Q: What does HSE06 give for Ag2CuSbTe4 [I-42m]?
A: The computed band gap is 0.0 eV.

Q: What does HSE06 give for Mg2Sc2Pd3Pt9 [I4/mmm]?
A: The computed band gap is 0.0 eV.

Q: What does HSE06 give for Cd3ZnTe4 [Cm]?
A: The computed band gap is 1.7 eV.

Task: estimate the G0W0 with spin-orbit coupling result for monoclinic Y4Al2O9.
Answer: computed band gap 6.8 eV

Task: estimate the HSE06 result for AsIrS4 [C2/m].
Answer: computed band gap 0.9 eV

Q: What does HSE03 give for the (100) surface of TiV3 [P4/nmm] (thickness t = 8.9 Å)?
A: The computed band gap is 0.0 eV.

Task: estimate the HISS result for MnNiSn [P63/mmc].
Answer: computed band gap 0.0 eV

Task: estimate the HSE06 result for FeGeNi2O6 [P1].
Answer: computed band gap 2.0 eV

Task: estimate the HSE06 result for Cs2PbCrCl6 [I4/m].
Answer: computed band gap 2.6 eV

Task: estimate the HSE06 result for MgTa2S4 [Imm2] (at 8 GPa).
Answer: computed band gap 0.6 eV

Q: What does HSE06 give for a random alloy of MgSiPAs [I-42d]?
A: The computed band gap is 1.9 eV.

Task: estimate the SCAN result for SnW5 [Cmmm].
Answer: computed band gap 0.0 eV